DFT results

[r2SCAN meta-GGA] CuAu-ordered Ga0.5Al0.5As (space group P-4m2, #115), (100) face, terminated by GaAs over AlAs and, on the other side, terminated by AlAs over GaAs: averaged surface energy E_surf = 0.78 J/m2, bulk CBM minus lowest unoccupied surface-state energy = 0.22 eV, isotropic part of the mean tensile surface stress = 0.6 N/m
[r2SCAN meta-GGA] Ca2Mg3Au2Ga (space group Cm): Ca 3d partial density of states at the Fermi level per eV per Ca atom = 0.51, Au 5d partial density of states at the Fermi level per eV per Au atom = 0.053, Ga 4s partial density of states at the Fermi level per eV per Ga atom = 0.036, Ga 4p partial density of states at the Fermi level per eV per Ga atom = 0.79
[r2SCAN meta-GGA] Cu1 Na1 O4 Pb1 (space group Imma, #74): E_hull = 91 meV atom⁻¹, cohesive energy = 3.72 eV atom⁻¹, mass density = 6.26 g/cc, formation energy E_f calculated with spin–orbit coupling (SOC) = -0.951 eV atom⁻¹
[r2SCAN meta-GGA] pyrite-type OsS2, (111) face, terminated by 3 S over S: azimuthally averaged tensile surface stress = 3.6 N/m
[r2SCAN meta-GGA] Co1 Fe1 Ge2 Sc4 Si2 (space group Cm, #8): mass density = 5.024 g/cc, mean nearest-neighbour (NN) spacing = 2.480 Å, a-axis lattice constant = 9.892 Å, length of lattice vector b = 3.964 Å, c lattice constant = 9.534 Å, ∠(a, c) of the conventional cell = 118.7 °
[r2SCAN meta-GGA] Zr2Cu2Au (space group P4/mbm): ε_2^inter(3 eV) = 14, ε_2^inter(5 eV) = 8.9
[r2SCAN meta-GGA] Dy1 Ru2 Si2 (space group I4/mmm, #139), dilute solid solution of arsenic (remark: it replaces Si): solution energy at the solubility limit = 0.14 eV, misfit volume ΔV = 1.3 Å³ per solute atom
[r2SCAN meta-GGA] La1 Ni1 O3 (space group Pnma, #62), (010) face, terminated by LaO over O and, on the other side, terminated by O over Ni: averaged surface energy E_surf = 1.70 J/m2, isotropic part of the mean tensile surface stress = 2.5 N/m
[r2SCAN+U+rVV10] NaFeBr4 (space group P-42c): theoretical bandgap energy = 2.41 eV
[DFT (PBEsol)] CrIr3 (space group R-3m) (remark: doubtful: two programs disagree under PBEsol): magnetic moment per atom = 0.27 μ_B/atom
[HSE06 with spin–orbit coupling] GaAs0.25P0.1875Sb0.5625/AlP on Al0.5625Ga0.4375As(110): conduction band lineup (AlP measured from GaAs0.25P0.1875Sb0.5625) = -0.194 eV, valence band lineup (GaAs0.25P0.1875Sb0.5625 measured from AlP) = 1.58 eV, theoretical energy gap of GaAs0.25P0.1875Sb0.5625 = 0.658 eV, theoretical energy gap of AlP = 2.04 eV
[r2SCAN+rVV10] Ga1 H1 S1 Si2 (space group R3m, #160): occupied H 1s band centre relative to the VBM = -4.84 eV, number of electrons in occupied 3p states per S atom = 4.5, occupied S 3p band centre relative to the VBM = -3.56 eV
[r2SCAN meta-GGA] Al2 Au7 Zn1 (space group I4/mmm, #139): formation enthalpy = -0.23 eV atom⁻¹
[r2SCAN+rVV10 with HSE06 band edges] InSbS3 (space group Pnma), interstitial S, in the growth that favours it most (remark: further charges may be stable): formation energy E_f of the defect with charge +2 for a Fermi level at the top of the valence band = -0.77 eV, formation energy E_f of the defect with charge +1 for a Fermi level at the top of the valence band = 0.33 eV, formation energy E_f of the defect with charge 0 for a Fermi level at the top of the valence band = 1.15 eV, formation energy E_f of the defect with charge -1 for a Fermi level at the top of the valence band = 3.29 eV, formation energy E_f of the defect with charge -2 for a Fermi level at the top of the valence band = 5.40 eV
[r2SCAN meta-GGA] C2 N2 Nb1 Ti3 (space group R-3m, #166): mass density = 5.93 g/cc, energy relative to competing phases = 21 meV atom⁻¹, cohesive energy = 7.04 eV atom⁻¹, total density of states (TDOS) at E_F = 0.37 per eV per atom
[r2SCAN+rVV10] O6 Se2 Sn1 (space group R3, #146): mean Bader effective charge Q_B of Sn = 2.68 e, mean Bader effective charge Q_B of Se = 2.12 e, mean Bader effective charge Q_B of O = -1.15 e
[r2SCAN meta-GGA] Am1 Bi3 O14 Ru4 (space group R-3m, #166): saturation magnetic polarisation J_s = 0.23 T, spin polarization at the Fermi level = 28 %
[HSE06 with spin–orbit coupling] β-SrCN2, n-type conduction: thermoelectric power (TEP) at 600 K with doping of 1e+18 per cubic centimetre = -515 μV K⁻¹, thermoelectric power (TEP) at 600 K with doping of 1e+19 per cubic centimetre = -318 μV K⁻¹, thermoelectric power (TEP) at 600 K with doping of 1e+20 per cubic centimetre = -140 μV K⁻¹
[r2SCAN meta-GGA] Sn1 V1 Zr1 (space group I4/mmm, #139): absorption cross section per unit volume of a small sphere in water from 400 to 700 nm = 14 μm²/μm³, absorption cross section per unit volume of a small sphere in water from 700 to 1350 nm = 5.0 μm²/μm³
[PET-OMat-S+D3(BJ) (machine-learned potential)] 1T-PtS2, ε_biax = +3% in the (10-10) plane: strain energy = 11.97 meV atom⁻¹, mean biaxial stress (tension positive) = 3.550 GPa
[HSE06 hybrid DFT] beta-Ga2O3 (space group C2/m, #12), fluorine-zinc pair (F_O–Zn_Ga) (remark: shallow levels aren't counted): highest stable charge state = 1 e, lowest stable charge state = 0 e
[r2SCAN with spin–orbit coupling] Cd1 K2 Pb1 (space group Cmcm, #63) (remark: The undoped crystal's own electrons and holes change the coefficient by 10 μV/K or more up to 10¹⁸ per cm³ at 300 K, up to 10²⁰ at 600 K and up to 10²⁰ at 900 K, and the second set's often at heavier doping and lower temperature too. Those values, of which some even have their sign reversed, hang on the gap, and on giving electrons and holes the same relaxation time. r2SCAN usually makes a gap too narrow. HSE06 gives these bands a gap of 0.36 eV): a-axis electrical conductivity per relaxation time σ/τ of the undoped material at room temperature = 0.033 ×10¹⁸ per Ω m s, a-axis electrical conductivity per relaxation time σ/τ of the undoped material at 600 K = 0.74 ×10¹⁸ per Ω m s, a-axis electrical conductivity per relaxation time σ/τ of the undoped material at 900 K = 2.2 ×10¹⁸ per Ω m s, undoped electrical conductivity over relaxation time along the b axis at room temperature = 0.025 ×10¹⁸ per Ω m s, undoped electrical conductivity over relaxation time along the b axis at 600 K = 0.54 ×10¹⁸ per Ω m s, undoped electrical conductivity over relaxation time along the b axis at 900 K = 1.6 ×10¹⁸ per Ω m s
[r2SCAN+rVV10] cubic GaAs(111)B on a rhombohedral TlBiS2(0001) substrate: separation work = 0.60 J/m2, minimum distance across the interface d_min = 2.36 Å
[r2SCAN+rVV10] ordered AuSe0.5S0.5 (space group Cm, #8), temperature: 600 K: κ_L = 4.0 W/m-K, κ_lat without phonon-isotope scattering = 4.0 W/m-K, lattice thermal conductivity including grain-boundary scattering (100 nm grains) = 3.1 W/m-K, phonon thermal diffusivity D_ph = 2.2 mm²/s, isochoric heat capacity per unit volume = 1.81 MJ/(m³ K), heat-capacity-weighted anharmonic linewidth (% of frequency) = 1.8